## BaRhPt (Imma)
r2SCAN meta-GGA results
density of states at the Fermi level with spin-orbit coupling: 0.52 per eV per atom

## PbHgO (P4/nmm)
r²SCAN+rVV10 results
density of states at the Fermi level with spin-orbit coupling: 0.06 per eV per atom

## Ti2CBi (P63/mmc)
r2SCAN meta-GGA results
density of states at the Fermi level with spin-orbit coupling: 0.74 per eV per atom

## MoCr₂Ir₅ (Fmm2)
r2SCAN meta-GGA results
density of states at the Fermi level with spin-orbit coupling: 0.58 per eV per atom

## YScPdAu (F-43m)
r2SCAN meta-GGA results
density of states at the Fermi level with spin-orbit coupling: 0.65 per eV per atom

## RbCuUSe₄ (P2₁/m)
r²SCAN+rVV10 results
density of states at the Fermi level with spin-orbit coupling: 0.21 per eV per atom

## Y₂VPt₃Ge₄ (P4̄m2)
r2SCAN meta-GGA results
density of states at the Fermi level with spin-orbit coupling: 0.30 per eV per atom

## Pt₃Zn₄ (R3̄m)
r2SCAN meta-GGA results
density of states at the Fermi level with spin-orbit coupling: 0.34 per eV per atom
cohesive energy with SOC: 3.54 eV atom⁻¹

## SrIr₂Al₅ (Immm)
r2SCAN meta-GGA results
density of states at the Fermi level with spin-orbit coupling: 0.41 per eV per atom

## LaPdAgAu (R3m)
r2SCAN meta-GGA results
density of states at the Fermi level with spin-orbit coupling: 0.39 per eV per atom

## SrIr2SnSb (P4/nmm)
r2SCAN meta-GGA results
density of states at the Fermi level with spin-orbit coupling: 0.58 per eV per atom

## Pt12In3Ge (P4/mmm)
r2SCAN meta-GGA results
density of states at the Fermi level with spin-orbit coupling: 0.53 per eV per atom